When hole carriers in trigonal CaCu2S2 (space group No. 164) is calculated with HSE06+SOC, the Seebeck coefficient S at T = 300 K and doping concentration 1e+18 cm⁻³ is 544 μV/K, the Seebeck coefficient S at T = 300 K and doping concentration 1e+19 cm⁻³ is 349 μV/K, the Seebeck coefficient S at T = 300 K and doping concentration 1e+20 cm⁻³ is 181 μV/K and the Seebeck coefficient S at T = 300 K and doping concentration 1e+21 cm⁻³ is 60 μV/K.
We ran r²SCAN on Ca2ScUS6 (space group P21/c) and found that its average volume per atom is 23.1 A^3/atom.
When the (001) surface of GaAlP2 (space group P2/m) (6.5 Å film) is calculated with PET-MAD-S 1.6 (machine-learned potential), the surface energy γ is 0.68 J/m².
We ran GGA-PBEsol on tetragonal HgSnAs2 (space group No. 122) and found that its E_form is 0.00 eV per atom.
We ran r²SCAN with HSE06 band edges on Na-site Mg in orthorhombic NaCuTiS3 (space group No. 62) (growth conditions most conducive to defect formation) (remark: further charges may be stable) and found that its formation energy at the VBM for charge state +1 is 0.10 eV.
We ran r²SCAN+rVV10 on orthorhombic PtSbTe (space group No. 31) and found that its perceptual lightness L* is 75, its a* value is 0.00, its CIELAB b* is -4 and its C*ab is 4.
We ran r²SCAN+rVV10 with HSE06 band edges on a tetragonal TiGa3(112)/monoclinic HfS3(001) Schottky contact (remark: this method failed a lab check: a barrier's change between two metals on one substrate) and found that its electron injection barrier is 0.30 eV and its hole injection barrier is 1.64 eV.
We ran r²SCAN on tetragonal ZrPtAu (space group No. 107) and found that its Re εr at 633 nm wavelength is 13 and its dielectric loss factor ε″ at 633 nm wavelength is 11.
When orthorhombic HfNb3CN3 (space group No. 38) is calculated with TM, the DOS within ~0.2 eV of EF is 0.304 states/eV per atom.
When Mg on Zr's site next to Sr on Zr's site in monoclinic ZrO2 (space group P21/c) is calculated with HSE (remark: shallow levels aren't counted), the minimum stable defect charge q is -4 e.
We ran r²SCAN+rVV10 on trigonal BaPb2Cl6 (space group No. 162) and found that its energy separation ΔE to the next valence band is 0.30 eV.
We ran HSE on rhombohedral K4HgBi2 (space group No. 166) and found that its calculated band-gap energy is 0.96 eV.
When tetragonal ThFeAsN (space group No. 129) (T/K = 600) is calculated with r²SCAN, the lattice thermal conductivity (κl) along [100] is 9.0 W/m-K, the b-axis lattice thermal conductivity is 9.0 W/m-K and the phonon thermal conductivity parallel to c is 1.9 W/m-K.
We ran r²SCAN on tetragonal YGa5Al (space group No. 123) and found that its bulk modulus K is 68 GPa.
When tetragonal V3CoRu2 (space group No. 123) is calculated with r²SCAN, the perceptual lightness L* is 84, the a* value is -1, the CIELAB b* is 1 and the C*ab is 1.
We ran r²SCAN+SOC on electrons in SrTa2O6 (space group Pnma) and found that its Seebeck coefficient S at T = 900 K and doping concentration 1e+18 cm⁻³ is -713 μV/K, its Seebeck coefficient S at T = 900 K and doping concentration 1e+19 cm⁻³ is -515 μV/K, its Seebeck coefficient S at T = 900 K and doping concentration 1e+20 cm⁻³ is -320 μV/K and its Seebeck coefficient S at T = 900 K and doping concentration 1e+21 cm⁻³ is -146 μV/K.
We ran r²SCAN on La4Pd3Zn (space group Pmm2) and found that its D(EF) is 0.78 per eV per atom.
When trigonal Sr3Ag2Zn2P4 (space group No. 164) is calculated with PET-OMat-S (machine-learned potential), the elastic modulus C44 is 30.80 GPa, the νH is 0.247, the longitudinal wave velocity of the polycrystalline aggregate is 4.632 km/s, the polycrystalline transverse sound velocity is 2.684 km/s and the Debye temperature from elastic wave velocities is 313.1 K.
When a film of PuBr3-type DyCl3(021) on tetragonal NiF2(101) is calculated with r²SCAN+rVV10 with HSE06 band edges (remark: 4f levels left out), the valence-band offset (DyCl3 minus NiF2) is -0.07 eV and the conduction-band offset (DyCl3 minus NiF2) is -1.28 eV.
When UAuSi (space group P-6m2) is calculated with r²SCAN, the resistivity–mean free path product along the worst axis is 36.1 ×10⁻¹⁶ Ω m².
We ran MS1 on a neutral Sn antisite on the Si site (site 1 of 3) in trigonal Sn4Si3Ge5 (space group No. 156) (relative to the pure elements, supercell of 36 atoms) (remark: doubtful: it includes the strain energy of another functional's geometry) and found that its energy of formation is 0.10 eV.
We ran r²SCAN+rVV10 with HSE06 band edges on Co(0001)/anatase-structured TiO2(001) and found that its electron injection barrier is 0.328 eV.
When monoclinic KBe2B3O7 (space group No. 15) is calculated with r²SCAN, the bulk/shear modulus ratio is 1.46, the P-wave velocity VP is 6.87 km/s, the transverse elastic wave velocity vt is 4.11 km/s, the average speed of sound is 4.55 km/s, the T_Debye is 616 K and the minimum lattice thermal conductivity κ_min is 1.7 W/m-K.
When monoclinic LiIn2NpCl6 (space group No. 12) is calculated with r²SCAN+U, the Vzz(Li) is -0.036 ×10²¹ V/m², the ηQ(Li) is 0.45, the absolute value of eQV_zz/h at the lithium nucleus is 0.035 MHz, the frequency of the uppermost Li NQR line is 0.018 MHz, the Vzz(In) is -1.10 ×10²¹ V/m² and the ηQ(In) is 0.33.